With r²SCAN, we obtain for V4MnIr5 [P4/mmm, no. 123] a unit cell volume of 139.3 Å³, a number of atoms in the cell of 10 and a volume per atom of 13.93 Å³.
With SevenNet-0 (machine-learned potential), we obtain for Ba2CaFeO4 [Pmmm] a unit cell volume of 143.5 Å³ and a number of formula units Z of 1.
With r²SCAN, we obtain for rock-salt ZrN a volume of the unit cell (Z = 4) of 96.55 Å³.
Calculations on MgCrO4 [R-3c, no. 167] with r²SCAN yield a cell volume (hexagonal axes) of 1475 Å³ and a number of atoms in the cell of 108.
Calculations on TaZn2 [Fd-3m, no. 227] with r2SCAN+rVV10 yield a volume of the conventional unit cell (Z = 8) of 345.2 Å³.
Calculations on Hf2S3Se [Pm] with r2SCAN+D3(BJ) yield a volume of the unit cell of 277.4 Å³ and a number of atoms in the cell of 12.
With r²SCAN, we obtain for Rb2Ba2OTe2 [I4/mmm, no. 139] a volume of the conventional unit cell (Z = 2) of 534.0 Å³.
Calculations on GeBiSbS4 [I-4m2, no. 119] with PET-OMAD-S (machine-learned potential) yield a cell volume V of 322.2 Å³ and a number of formula units Z of 2.
Calculations on AgAuI2 [P63/mmc] with PET-OMAD-S (machine-learned potential) yield a volume of the unit cell (8 atoms) of 275.7 Å³ and a volume per atom of 34.46 Å³.
With r2SCAN+rVV10, we obtain for Rb3ThCl7 [Cm, no. 8] a unit cell volume of 746.5 Å³ and a number of atoms in the cell of 22.
With PET-OMat-S (machine-learned potential), we obtain for MnZn6 [Cmmm, no. 65] a unit cell volume (14 atoms) of 214.6 Å³.
Calculations on Hf2ZnIn [P4/mmm, no. 123] with r²SCAN yield a unit cell volume (Z = 1) of 77.98 Å³ and a volume per atom of 19.50 Å³.
With r2SCAN+U+rVV10, we obtain for CuCl3 [P-1, no. 2] a unit cell volume of 180.4 Å³ and a number of formula units Z of 2.
Calculations on MgSbAs [I2_12_12_1, no. 24] with HSE12s yield a volume of the conventional unit cell of 326.3 Å³, a number of formula units Z of 4 and a volume per atom of 27.19 Å³.
With r²SCAN, we obtain for CoPtGeSi [Pmn2_1, no. 31] a unit cell volume (Z = 2) of 112.1 Å³ and a volume per atom of 14.01 Å³.
Calculations on Cs4Sn3PbSb4 [P3m1, no. 156] with GGA-PBEsol yield a cell volume of 483.1 Å³ and a number of atoms in the cell of 12.